Calculated properties

Cu2Ge2AsP3 (space group Pmn21) was studied in r²SCAN, where its modulus of rigidity (G) equals 37 GPa and its modulus of elasticity in tension equals 97 GPa.
Within r2SCAN+rVV10, indium aluminum antimonide (InAl3Sb4) (space group P-43m) is found to have a modulus of rigidity (G) of 29.2 GPa, a modulus of elasticity in tension of 74.4 GPa, a Poisson's ratio of 0.27, a volumetric mass density of 4.66 g cm⁻³, an incompressibility K of 54.4 GPa and a universal anisotropy index A^U of 0.50.
Within r²SCAN, strontium cadmium germanide (Sr3Cd8Ge4) (space group I4/mmm) is found to have a modulus of rigidity (G) of 31.5 GPa, a modulus of elasticity in tension of 78.8 GPa, a Poisson's ratio of 0.25, a volumetric mass density of 6.58 g cm⁻³, an incompressibility K of 52.7 GPa and a universal anisotropy index A^U of 0.12.
Within r2SCAN+rVV10, lanthanum yttrium selenide (LaYSe2) (space group R-3m) is found to have a modulus of rigidity (G) of 36.3 GPa, a modulus of elasticity in tension of 94.8 GPa, a Poisson's ratio of 0.30, a volumetric mass density of 6.22 g cm⁻³, an incompressibility K of 80.9 GPa and a universal anisotropy index A^U of 4.2.
zirconium platinum germanide (Zr2PtGe2) (space group C2/m) was studied in r²SCAN, where its modulus of rigidity (G) equals 69.2 GPa, its modulus of elasticity in tension equals 181 GPa, its Poisson's ratio equals 0.31, its volumetric mass density equals 9.57 g cm⁻³, its incompressibility K equals 154 GPa and its universal anisotropy index A^U equals 0.38.
silver mercury vanadium oxide (AgHgVO4) (space group P2_1/c) was studied in r²SCAN, where its modulus of rigidity (G) equals 14 GPa and its modulus of elasticity in tension equals 40 GPa.
Within r²SCAN, yttrium bismuth oxide (YBiO3) (space group R3c) is found to have a modulus of rigidity (G) of 27 GPa and a modulus of elasticity in tension of 68 GPa.
lanthanum iridium platinum carbide (La2IrPtC) (space group P4/mmm) was studied in r²SCAN, where its modulus of rigidity (G) equals 39.4 GPa, its modulus of elasticity in tension equals 106 GPa, its Poisson's ratio equals 0.35, its volumetric mass density equals 10.4 g cm⁻³, its incompressibility K equals 110 GPa and its universal anisotropy index A^U equals 5.9.
yttrium iron boride (YFe5B2) (space group Immm) was studied in r²SCAN, where its modulus of rigidity (G) equals 102 GPa and its modulus of elasticity in tension equals 256 GPa.
Within r²SCAN, bismuth magnesium oxide (Bi2MgO4) (space group C2/m) is found to have a modulus of rigidity (G) of 35 GPa and a modulus of elasticity in tension of 87 GPa.
indium gallium bismuth antimonide (InGaBiSb) (space group R3m) was studied in r2SCAN+rVV10, where its modulus of rigidity (G) equals 22 GPa and its modulus of elasticity in tension equals 57 GPa.
Within r²SCAN, AuCu3-type ScIn3 (space group Pm-3m) is found to have a modulus of rigidity (G) of 22.6 GPa, a modulus of elasticity in tension of 60.8 GPa, a Poisson's ratio of 0.34, a volumetric mass density of 7.14 g cm⁻³, an incompressibility K of 64.7 GPa and a universal anisotropy index A^U of 0.08.
intermetallic La6PdCu (space group I4/mmm) was studied in r²SCAN, where its modulus of rigidity (G) equals 17.3 GPa, its modulus of elasticity in tension equals 45.0 GPa, its Poisson's ratio equals 0.30, its volumetric mass density equals 6.67 g cm⁻³, its incompressibility K equals 37.2 GPa and its universal anisotropy index A^U equals 0.28.
intermetallic MnCo2Ga4 (space group P4/mmm) was studied in r²SCAN, where its modulus of rigidity (G) equals 66.7 GPa, its modulus of elasticity in tension equals 166 GPa, its Poisson's ratio equals 0.25, its volumetric mass density equals 7.85 g cm⁻³, its incompressibility K equals 110 GPa and its universal anisotropy index A^U equals 1.3.
Within r2SCAN+rVV10, C11H6AgNO4 (space group P-1) is found to have a modulus of rigidity (G) of 8.4 GPa, a modulus of elasticity in tension of 22.3 GPa, a Poisson's ratio of 0.33, a volumetric mass density of 2.38 g cm⁻³, an incompressibility K of 17.5 GPa and a universal anisotropy index A^U of 4.3.
intermetallic EuCu5 (space group P6/mmm) was studied in r²SCAN, where its modulus of rigidity (G) equals 41.3 GPa, its modulus of elasticity in tension equals 109 GPa, its Poisson's ratio equals 0.32, its volumetric mass density equals 8.58 g cm⁻³, its incompressibility K equals 102 GPa and its universal anisotropy index A^U equals 0.06.